{"formula": "tetradymite-type Sb2SeTe2", "case": "sheet, 1L", "xc": "PET-MAD-S 1.6+D3(BJ) (machine-learned potential)", "energy of cleavage [J m⁻²]": 0.35}